Calculated properties

Calculations on La5InTe4 in I4/m (spin-orbit: if heavy) with Eliashberg theory (on r²SCAN's linear response, with PBEsol's spin-orbit correction) yield a superconducting temperature by isotropic Eliashberg theory in r2SCAN, with any correction for spin-orbit coupling of 0.0 K, a superconducting temperature by anisotropic Eliashberg theory in r2SCAN, with any correction for spin-orbit coupling of 0.0 K, an electron-phonon coupling λ of 0.25, a logarithmic mean energy of the phonons that couple in r2SCAN, with any correction for spin-orbit coupling of 11.1 meV, a Sommerfeld coefficient γ in r2SCAN, with any correction for spin-orbit coupling of 13.61 mJ/(mol K²) and a product of λ and the phonons' mean square energy in r2SCAN, with any correction for spin-orbit coupling of 38 meV².
Calculations on hexagonal Tc₃N in P6̄m2 (spin-orbit: if heavy) with isotropic Eliashberg theory in r²SCAN yield a superconducting temperature by isotropic Eliashberg theory in r2SCAN, with any correction for spin-orbit coupling of 2.6 K.